First-principles data

formula, space group, theory, result
Al4CuNiRu2, P4mm, DFT-r2SCAN, volume of the unit cell 102.9 Å³; number of atoms in the cell 8; volume per atom 12.86 Å³
KC2HO2N10·H2O, P21/c, DFT-r2SCAN, unit cell volume 903.6 Å³; number of formula units Z 4
Br2I4In2Sn, C2/m, DFT-HSE06, cell volume 743.2 Å³; number of formula units Z 2
W, -, DFT-r2SCAN, volume of the unit cell (2 atoms) 31.82 Å³
AgAlSe3Zn, Cm, DFT-HSE06, cell volume 291.5 Å³; number of atoms in the cell 12
S5Sb2Sc2Se, Pm, r2SCAN+rVV10, conventional cell volume 237.7 Å³; number of formula units Z 1
AlCoIr2, P3m1, DFT-PBEsol, cell volume V 52.37 Å³; number of atoms in the cell 4
O6PbSnTi2, Amm2, DFT-r2SCAN, cell volume (Z = 2) 268.8 Å³
CHf4NSi2, P-3m1, DFT-r2SCAN, unit-cell volume 120.8 Å³; number of atoms in the cell 8
Co4Fe3Si, I4/mmm, DFT-PBEsol, cell volume 172.3 Å³; number of atoms in the cell 16
AgBaPdZn2, F222, DFT-HSE06, conventional cell volume (20 atoms) 456.5 Å³
Au4In2La, I4/mmm, vdW-DF2, unit cell volume 352.8 Å³; number of atoms in the cell 14